Within DFT-r2SCAN, AlOF in No. 62 is found to have an electron occupation of the 3p subshell per aluminum atom of 0.6, a VBM-referenced center of mass of the occupied Al 3p partial DOS of -3.85 eV, an electron occupation of the 2p subshell per oxygen atom of 5.2, a VBM-referenced center of mass of the occupied O 2p partial DOS of -1.97 eV, an electron occupation of the 2p subshell per fluorine atom of 5.7 and a VBM-referenced center of mass of the occupied F 2p partial DOS of -4.27 eV.
ScCuOS in No. 129 (at 5 GPa) was studied in HSE06+BSE, where its n(589 nm) with excitonic effects equals 2.980.